Calculated properties

Calculations on tetragonal Co3Si (I-4) with PBEsol+DMFT at 600 K with a fixed double counting yield a percentage of magnetic-ion-derived states at the poorer edge of the DMFT gap E_g, reported as 0 if E_g is zero or set by a wide band of 0.00 %.

With r²SCAN+U, we obtain for triclinic ZnNi9O10 (P-1) a Pugh ratio (K/G) of 2.03, a speed of sound (longitudinal) of 7.17 km/s, a sound velocity v_T (shear mode) of 3.91 km/s, an average sound velocity of 4.36 km/s, a Debye temperature T_D of 619 K and a minimum lattice thermal conductivity of 1.9 W m-1 K-1.

Calculations on monoclinic Ca2NpMoO6 (P2_1/c) with r²SCAN+U yield a hull distance of 25 meV per atom, a crystal density of 6.38 g/cm³ and a formation energy with SOC of -3.103 eV atom⁻¹.

Calculations on monoclinic Cs2NiVS4 (C2/c) with r²SCAN+rVV10 shifted to the HSE06 gap yield a theoretical energy difference ΔE (absorption onset minus band gap) of 0.01 eV, a threshold energy for direct absorption of 10 per micrometer of 3.01 eV, an α at 589 nm (direct transitions only) of 0.00 per μm and an ideal solar cell efficiency for a 0.5 μm thick absorber with direct absorption only of 14.2 %.

With DFT (r2SCAN), we obtain for 2H-LiNbS2 (P6_3/mmc) (T = 600 K) a frequency at which the normalised accumulated lattice thermal conductivity for 100 nm crystallites reaches 50% of 138 cm-1 and a frequency at which the normalised accumulated lattice thermal conductivity for 100 nm crystallites reaches 90% of 177 cm-1.

Calculations on C2/m MnPS3(001) on Fd-3m Si(110), fit 2 with r²SCAN+rVV10 yield a work of separation of 0.222 J/m^2, a minimum atom–atom distance between film and substrate of 3.17 Å and an interface dipole Δ of -0.120 eV.

With DFT (r2SCAN), we obtain for monoclinic La2AgP2O (C2/m) a C44 of 43.5 GPa, a C55 of 21.3 GPa, a C66 of 35.5 GPa, a C15 of -12.2 GPa, a C25 of 5.7 GPa and a C35 of 2.2 GPa.

With DFT (r2SCAN), we obtain for trigonal Ba3SrRe2O9 (P-3m1) a crystal density of 7.60 g/cm³, a decomposition energy (negative if stable) of 22 meV per atom, an atomization energy per atom of 5.76 eV atom⁻¹ and a total density of states (TDOS) at E_F of 0.11 per eV per atom.